Task: estimate the r2SCAN+rVV10 result for AgIn5Te8 (P-42m).
Answer: electron density of states mass 0.12 m_e, effective density of conduction states at 300 K 1e+18 per cm³, distance to the next conduction band 0.24 eV, hole mass 0.90 m_e, hole density of states mass 5.5 m_e and effective density of valence states at 300 K 3.2e+20 per cm³